Sr4Rh3 (space group No. 220) was studied in DFT (r2SCAN), where its total spin moment equals 0.00 μB/formula unit.
Within DFT (r2SCAN), SrBi2O6 (space group No. 162) is found to have a total spin moment of 0.00 μB/formula unit.
Li3Fe4Ir8Si (space group Pm-3m) was studied in DFT (r2SCAN), where its total spin moment equals 15.89 μB/formula unit.
Within DFT (PBEsol), Tl3RuF6 (space group No. 225) (remark: another spin order may be lower) is found to have a total spin moment of 1.0 μB/formula unit.
Within HSE12, MnNi3Ga2 (space group No. 164) (remark: other calculations of this phase find no net moment) is found to have a total spin moment of 6.99 μB/formula unit.
Cu2FeSiS4 (space group No. 121) was studied in HISS (remark: not the ground state), where its total spin moment equals 4.0 μB/formula unit.
Sr2Co3O5 (space group Immm) was studied in DFT (r2SCAN) (remark: doubtful: the cell isn't fully relaxed; another spin order may be lower), where its total spin moment equals 8.11 μB/formula unit.
YPaO4 (space group No. 141) was studied in hybrid DFT (HSE06), where its total spin moment equals 0.00 μB/formula unit.
Within r2SCAN+rVV10, HoTeF (space group No. 164) (remark: 4f moments left out) is found to have a total spin moment of 0.00 μB/formula unit.
CsAg3O2 (space group No. 164) was studied in DFT (r2SCAN), where its total spin moment equals 0.00 μB/formula unit.
Zr2CuGeSi3 (space group No. 63) was studied in DFT (r2SCAN), where its total spin moment equals 0.00 μB/formula unit.
Within DFT (r2SCAN), Al3C2N (space group No. 186) is found to have a total spin moment of 0.00 μB/formula unit.
Within DFT (r2SCAN), Li2Pd3Cu3 (space group No. 47) is found to have a total spin moment of 0.00 μB/formula unit.
Within DFT (r2SCAN), La3FeGe5 (space group No. 12) is found to have a total spin moment of 2.60 μB/formula unit.
Within DFT (r2SCAN), NbSiP (space group No. 12) is found to have a total spin moment of 0.00 μB/formula unit.
Within DFT (r2SCAN), Cs2LiFe(CN)6 (space group No. 225) is found to have a total spin moment of 1.00 μB/formula unit.
NiI2F2 (space group No. 65) was studied in r2SCAN+U+rVV10, where its total spin moment equals 1.2 μB/formula unit.
Within r2SCAN+rVV10, Ba2AgO2Br (space group R-3m) is found to have a total spin moment of 0.00 μB/formula unit.
TiW3 (space group No. 71) was studied in DFT (r2SCAN), where its total spin moment equals 0.00 μB/formula unit.
Within DFT (PBEsol), TaWCo (space group No. 156) (remark: another spin order may be lower) is found to have a total spin moment of 0.79 μB/formula unit.
TiHf2NbO8 (space group No. 3) was studied in DFT (r2SCAN) (remark: another spin order may be lower), where its total spin moment equals 0.98 μB/formula unit.
Pd(BF4)F3 (space group No. 13) was studied in DFT (r2SCAN), where its total spin moment equals 0.00 μB/formula unit.
Rb2BeSiTe2Se2 (space group Fdd2) was studied in r2SCAN+rVV10, where its total spin moment equals 0.00 μB/formula unit.
Li3AgCl4 (space group R3m) was studied in DFT (r2SCAN), where its total spin moment equals 0.00 μB/formula unit.